PBEsol run on ScBr3 [R-3c] finished: unit cell volume (hexagonal axes, Z = 6) = 674.2 Å³, volume per atom = 28.09 Å³
r2SCAN run on ZrSnF6 [P2/c, monoclinic] finished: cell volume = 223.5 Å³, number of atoms in the cell = 16